Formula	Symmetry	Theory	Cell volume V (hexagonal axes, 30 atoms) [Å³]
ordered Sn0.5Ge0.2Si0.3	R3m, No. 160	DFT (LDA)	817.5